* lanthanum yttrium hydride LaYH₄ [R-3m, rhombohedral]: r2SCAN meta-GGA net magnetic moment 0.00 μB/formula unit
* zirconium tantalum vanadium oxide ZrTaV₂O₆ [R3, rhombohedral]: BEEF-vdW (remark: another spin order may be lower) magnetic moment per formula unit 5.00 μB